Simulation summary

We ran r2SCAN+rVV10 on Fr2ThI4Br2 (I4/mmm) and found that its magnetic moment is 0.0 μB/atom.
We ran HSE06 on aluminum arsenide (AlAs) (at 2 GPa) and found that its calculated smallest direct gap is 3.095 eV. Measurements on AlAs (F-43m) at ambient pressure find a smallest direct gap of 3.13 eV.
When LiLa(CO3)2 (C2/c) is calculated with r2SCAN+rVV10, the volume is 11 Å³/atom.
We ran HSE06 on Cu3ScS3 (P-31m, No. 162) and found that its calculated least direct gap is 2.17 eV. In experiments on Cu3ScS3 (trigonal, P-3), the band gap is 1.86 eV (thermal gap from conductivity).
When a (111) slab of Pd3BiH (Pm-3m, No. 221) is calculated with r2SCAN+rVV10, the surface energy is 0.8 J/m2.
When CaNiO3 (R-3, No. 148) is calculated with r2SCAN, the density is 4.37 g/cm³ and the cohesive energy is 4.87 eV/atom.
We ran r2SCAN on PbCNi3 (Pm-3m, No. 221) (on the lattice of MgCNi3) and found that its density of states within about 0.2 eV of the Fermi level is 0.474 states/eV per atom and its largest spin moment on one atom is 0.000 μB.
We ran PBEsol on Mg3Au (Pm-3m, No. 221) and found that its density is 5.97 g/cm³ and its states at Fermi level is 0.34 per eV per atom.